First-principles data

Within DFT-r2SCAN, RbHTe (P6_3mc) is found to have a conventional cell volume of 225.4 Å³, a number of formula units Z of 2 and a volume per atom of 37.56 Å³. HfZr2Co4Si4 (Imm2) was studied in MACE-MPA-0 (machine-learned potential), where its volume of the unit cell equals 312.3 Å³, its number of formula units Z equals 2 and its volume per atom equals 14.20 Å³. Within DFT-r2SCAN, Ti6CrFe5N2 (R-3m) is found to have a unit cell volume (hexagonal axes) of 1042 Å³, a number of formula units Z of 6 and a volume per atom of 12.41 Å³. Within DFT-r2SCAN, Au3Zn (Pmmn) is found to have a cell volume V (8 atoms) of 133.2 Å³ and a volume per atom of 16.65 Å³. Ir2Cu2Rh (C2/m) was studied in HSE03, where its unit cell volume equals 132.9 Å³, its number of formula units Z equals 2 and its volume per atom equals 13.29 Å³. NiFe (P-6m2) was studied in EAM (force field), where its unit-cell volume (2 atoms) equals 22.61 Å³ and its volume per atom equals 11.31 Å³. HfGe (Pnma) was studied in SCAN+rVV10, where its volume of the conventional unit cell (Z = 4) equals 140.8 Å³ and its volume per atom equals 17.60 Å³. Ta6Nb5 (C2/m) was studied in DFT-PBEsol, where its unit cell volume (22 atoms) equals 387.4 Å³. InGa2Al3N6 (P31m) was studied in DFT (LDA), where its conventional cell volume equals 135.6 Å³ and its number of formula units Z equals 1. Within rev-vdW-DF2, β-SnSe (Cmcm) is found to have a conventional cell volume (Z = 4) of 214.8 Å³. InZr2NS2 (R-3m) was studied in r2SCAN+rVV10, where its unit cell volume (hexagonal axes, 18 atoms) equals 342.9 Å³. Within DFT-r2SCAN, CrSi (Cmcm) is found to have a cell volume V of 104.7 Å³ and a number of atoms in the cell of 8. chalcopyrite CuGaSe2 (I-42d) was studied in HISS, where its cell volume V (Z = 4) equals 349.2 Å³. NiGe (P2_13) was studied in DFT-PBEsol, where its unit-cell volume equals 101.1 Å³ and its number of atoms in the cell equals 8. Within DFT-r2SCAN, InGa2NAs2 (Imm2) is found to have a volume of the unit cell of 240.0 Å³ and a number of atoms in the cell of 12. Lu4GeSe3 (I4/mmm) was studied in DFT-r2SCAN, where its volume of the unit cell (Z = 2) equals 360.8 Å³.